DFT results

Calculations on Nb₇Mo (P4/mmm) with hybrid DFT (HSE06) yield a cell volume V (Z = 1) of 139.6 Å³. With DFT-PBEsol, we obtain for NaRhAs (P2₁3) a cell volume of 262.3 Å³ and a number of formula units Z of 4. Calculations on Tl₃Mg₂USe₆ (C2/m) with r2SCAN+rVV10 yield a cell volume V of 635.8 Å³ and a number of formula units Z of 2. With HSEsol, we obtain for NaTiOF₃ (P2₁/c) a volume of the conventional unit cell of 305.0 Å³ and a number of atoms in the cell of 24.